Task: estimate the PBEsol result for MgPbSSe (R3m) (under uniaxial strain of +2.4% in the [0001] direction).
Answer: lowest ω_opt(Γ) (< 0 if imaginary) 71.83 cm⁻¹

Q: What does HSE06 give for ZnInCd₃ (Cm) (cell parameters taken from ZnInGa₃)?
A: The lowest ω_opt(Γ) (< 0 if imaginary) is 43.32 cm⁻¹.

Task: estimate the PET-OMat-S (machine-learned potential) result for SrPtGe₃ (I4mm) (cell parameters taken from SrNiGe₃).
Answer: lowest ω_opt(Γ) (< 0 if imaginary) 89.83 cm⁻¹

Q: What does PBEsol give for La₃YO (Pm3̄m) (at 1.5 GPa)?
A: The lowest ω_opt(Γ) (< 0 if imaginary) is 90.59 cm⁻¹.

Task: estimate the PBEsol result for KLaCs₂I₆ (R3) (cell parameters taken from KLaTl₂I₆).
Answer: lowest ω_opt(Γ) (< 0 if imaginary) 16.61 cm⁻¹, average high-frequency dielectric constant 3.489, mean long-wavelength refractive index 1.868 and birefringence n∥ − n⊥ relative to the optic axis -0.013

Q: What does r²SCAN give for ordered Hg₀.₂₅Zn₀.₇₅Se₀.₂₅Te₀.₇₅ (R3m) (at 2 GPa)?
A: The lowest ω_opt(Γ) (< 0 if imaginary) is 18.49 cm⁻¹.

Task: estimate the PET-OMat-S (machine-learned potential) result for Cd3Zn4Te7 (R3m).
Answer: lowest ω_opt(Γ) (< 0 if imaginary) 18.92 cm⁻¹, directionally averaged lattice thermal conductivity κL at 300 K 3.697 W m-1 K-1, lattice thermal conductivity κ⊥ (normal to c) at 300 K 3.907 W m-1 K-1, lattice thermal conductivity κL along c at 300 K 3.278 W m-1 K-1 and κl,avg (300 K, no isotope scattering) 3.763 W m-1 K-1

Task: estimate the PET-OMat-S (machine-learned potential) result for TaW₅Ti₂ (I4/mmm).
Answer: lowest ω_opt(Γ) (< 0 if imaginary) 116.0 cm⁻¹

Q: What does PBEsol give for MgTi₂C (R3̄m)?
A: The lowest ω_opt(Γ) (< 0 if imaginary) is 118.6 cm⁻¹.

Q: What does r²SCAN give for ScNi₄Cu (F4̄3m) (at 2 GPa)?
A: The lowest ω_opt(Γ) (< 0 if imaginary) is 124.5 cm⁻¹.

Task: estimate the r²SCAN+rVV10 result for PtSnS₂Se (C2/m).
Answer: lowest ω_opt(Γ) (< 0 if imaginary) 29.49 cm⁻¹

Task: estimate the r²SCAN result for ordered ZnS₀.₅Se₀.₂₅Te₀.₂₅ (R3m).
Answer: lowest ω_opt(Γ) (< 0 if imaginary) 40.27 cm⁻¹

Task: estimate the PBEsol result for wurtzite GaP (P6₃mc) ((112̄0) in-plane biaxial strain of +1.5%, no out-of-plane cell relaxation).
Answer: lowest ω_opt(Γ) (< 0 if imaginary) 77.31 cm⁻¹

Q: What does PBEsol give for NiPd (R3̄m) (cell parameters taken from NiCu)?
A: The lowest ω_opt(Γ) (< 0 if imaginary) is 92.66 cm⁻¹.

Task: estimate the r²SCAN result for Cs₂MgTiTe₄ (I4̄2m).
Answer: lowest ω_opt(Γ) (< 0 if imaginary) 38.76 cm⁻¹, average high-frequency dielectric constant 5.325 and mean long-wavelength refractive index 2.308

Task: estimate the PBEsol result for NbMo₂ (Cmmm).
Answer: lowest ω_opt(Γ) (< 0 if imaginary) 141.5 cm⁻¹, λep 0.281 and electron MFP at 300 K 16.75 nm